Simulation summary

Compound, Space group, Theory, Remark, Result
tetragonal Zr5Ge3, I4/mcm, r2SCAN, -, colour CIELAB (L*) 74; colour CIELAB (a*) 0.00; colour CIELAB (b*) 3; colour CIELAB (C*) 3
rhombohedral CsTbS2, R-3m, r²SCAN+rVV10, without LO-TO splitting, top optical phonon 278 cm⁻¹